DFT results

AuPdTe4 in C2/m, #12 by r²SCAN+rVV10 -> density of states at the Fermi energy 0.42 per eV per atom
Eu4PdPt3 in Pmm2, #25 by r2SCAN -> density of states at the Fermi energy 1.21 per eV per atom
Au3Ba2In4Mg in P-4m2, #115 by r2SCAN -> density of states at the Fermi energy 0.57 per eV per atom
NiS6Ta2 in C2/m, #12 by r²SCAN+rVV10 -> density of states at the Fermi energy 0.13 per eV per atom
ErNi10Si2 in P4/nmm by r2SCAN -> density of states at the Fermi energy 0.76 per eV per atom
AlCa2Cu3 in P63/mmc, #194 by r2SCAN -> density of states at the Fermi energy 0.47 per eV per atom
MgMnRh2 in P4/mmm by r2SCAN -> density of states at the Fermi energy 0.55 per eV per atom
C2NOSc4 in I-4m2, #119 by r2SCAN -> density of states at the Fermi energy 0.36 per eV per atom
Mo2VW in P4/mmm, #123 by r2SCAN -> density of states at the Fermi energy 0.45 per eV per atom
AuSn2Sr2Zn in P-6m2, #187 by r2SCAN -> density of states at the Fermi energy 0.50 per eV per atom
Co4Ni2Pd3 in C2/m, #12 by r2SCAN -> density of states at the Fermi energy 0.71 per eV per atom
Pd4Cu3Al2 in P-3m1 by r2SCAN -> density of states at the Fermi energy 0.19 per eV per atom
AgAl2Zn in R3m, #160 by r2SCAN -> density of states at the Fermi energy 0.18 per eV per atom
Mn22AlC6 in Fm-3m by r2SCAN -> density of states at the Fermi energy 0.61 per eV per atom
BPt6Sn2 in C2/m, #12 by r2SCAN -> density of states at the Fermi energy 0.28 per eV per atom
CuGe2IrY in I-4m2, #119 by r2SCAN -> density of states at the Fermi energy 0.68 per eV per atom
Ta2NbW3Mo6 in Immm by r2SCAN -> density of states at the Fermi energy 0.47 per eV per atom
GaGe5HfMn6 in P6mm, #183 by r2SCAN -> density of states at the Fermi energy 0.31 per eV per atom
GeN2SbTi4 in P-6m2, #187 by r2SCAN -> density of states at the Fermi energy 0.81 per eV per atom
Ba2YTi3O8 in P4/mmm by r²SCAN+U -> density of states at the Fermi energy 0.23 per eV per atom
NO2Sc3 in Immm, #71 by r2SCAN -> density of states at the Fermi energy 0.30 per eV per atom
BiCGaY4 in Cmcm, #63 by r2SCAN -> density of states at the Fermi energy 0.12 per eV per atom
AgGaSn2 in P4/mmm, #123 by r2SCAN -> density of states at the Fermi energy 0.36 per eV per atom
Zr3TiPd2 in Cmmm by r2SCAN -> density of states at the Fermi energy 0.80 per eV per atom